Crystal	Symmetry	Case	Functional	Remark	Result
β-MgMoO4	-	free holes	HSE06+SOC	The holes are so heavy that they may hop rather than move in bands, which the calculation assumes	peak thermoelectric power factor per relaxation time at 300 K 7.3 ×10¹⁰ W/(m K² s); peak thermoelectric power factor per relaxation time at 600 K 11 ×10¹⁰ W/(m K² s); peak thermoelectric power factor per relaxation time at 900 K 15 ×10¹⁰ W/(m K² s)
Ag1 In6 Sn2	#12	-	DFT (r2SCAN)	-	σ_abs/V for a small spherical nanoparticle in water at λ = 400–700 nm 6.1 μm²/μm³; σ_abs/V for a small spherical nanoparticle in water at λ = 700–1350 nm 1.8 μm²/μm³
Gd3Lu5O12	P1	-	r2SCAN and HSE06	-	largest ω_LO among the polar modes 614 cm^-1
beta-V2O5	-	vacant vanadium site, 2e site (0.74, 0.25, 0.22), in equilibrium with the decomposition products of the host	r2SCAN+rVV10 with HSE06 band edges	-	ΔE_f(q = 0) with the Fermi energy at the VBM 5.10 eV; ΔE_f(q = -1) with the Fermi energy at the VBM 6.44 eV; ΔE_f(q = -2) with the Fermi energy at the VBM 8.98 eV; ΔE_f(q = -4) with the Fermi energy at the VBM 14.49 eV
Ba2 Np1 Rb3 S6	#12	-	r2SCAN+rVV10 shifted to the HSE06 gap	-	long-wavelength refractive index 2.11; electronic part of the relative permittivity (ε_el) 4.47; refractive index at a wavelength of 589 nm 2.29; static electronic birefringence 0.094; birefringence (λ = 589 nm) 0.116; threshold energy for direct absorption of 1 per micrometer 2.33 eV
Cu1 Ir1 Mg4	#97	5 GPa	hybrid DFT (HSE06)	-	computed VBM–CBM gap 0.0 eV
RbYZnS3	Cmcm	-	r2SCAN+rVV10 shifted to the HSE06 gap	-	long-wavelength refractive index 2.15; electronic part of the relative permittivity (ε_el) 4.64; refractive index at a wavelength of 589 nm 2.24; static electronic birefringence 0.103; birefringence (λ = 589 nm) 0.122; Abbe value 18
FeVO4	I-4	-	r2SCAN+U	-	average atomic basin volume of iron from Bader analysis 10.1 Å^3; average atomic basin volume of vanadium from Bader analysis 7.7 Å^3; average atomic basin volume of oxygen from Bader analysis 19.3 Å^3
Hg1 Se3 Zn2	#9	temperature: 300 K	r2SCAN+rVV10	-	lattice thermal conductivity κ_L 1.4 W m⁻¹ K⁻¹; k_L (no isotope scattering) 1.5 W m⁻¹ K⁻¹; lattice thermal conductivity of a polycrystal with 100 nm grains 0.98 W m⁻¹ K⁻¹; lattice thermal diffusivity α_L 0.89 mm²/s; isochoric heat capacity per unit volume 1.63 MJ/(m³ K); anharmonic phonon line width in % of frequency (heat-capacity-weighted average) 3.3
Ba1 Pb1 S4 Sr2	#74	-	r2SCAN+rVV10	-	m_h* along a 0.70 m0; effective hole mass parallel to b 0.93 m0; m*_h,∥c 7.3 m0
La2 Mo2 O7	#58	neutral vacant La site, in the lanthanum-rich limit	r2SCAN+U	-	total magnetic moment change ΔM 3 μB
Ga1 Sc6 Si2	#71	-	DFT (r2SCAN)	-	slope of ln(magnetic moment) vs. ln(volume) 0.29; bulk modulus B 81.2 GPa
K2 Ni3 S4	#70	free holes	r2SCAN+SOC	The undoped crystal's own electrons and holes change the coefficient by 10 μV/K or more up to 10¹⁸ per cm³ at 600 K and up to 10¹⁹ at 900 K, and the second set's often at heavier doping and lower temperature too. Those values, of which some even have their sign reversed, hang on the gap, and on giving electrons and holes the same relaxation time. r2SCAN usually makes a gap too narrow. HSE06 gives these bands a gap of 2.20 eV	peak thermoelectric power factor per relaxation time at 300 K 13 ×10¹⁰ W/(m K² s); peak thermoelectric power factor per relaxation time at 600 K 14 ×10¹⁰ W/(m K² s); peak thermoelectric power factor per relaxation time at 900 K 13 ×10¹⁰ W/(m K² s)
SnIrSe	P21/c	-	r2SCAN shifted to the HSE06 gap	-	long-wavelength refractive index 4.12; electronic part of the relative permittivity (ε_el) 17.0; refractive index at a wavelength of 589 nm 4.80; static electronic birefringence 0.106; birefringence (λ = 589 nm) 0.705; threshold energy for direct absorption of 1 per micrometer 1.39 eV
Ag1 O14 P4 V2	#2	-	r2SCAN+U	-	elastic constant C44 63.6 GPa; elastic constant C55 59.5 GPa; elastic constant C66 35.3 GPa; elastic constant C14 15.0 GPa; elastic constant C15 20.4 GPa; elastic constant C16 -8.2 GPa
YPtSn	P-62m	-	DFT (r2SCAN)	-	bulk resistivity times mean free path along the axis where the product is largest 50.3 ×10⁻¹⁶ Ω m²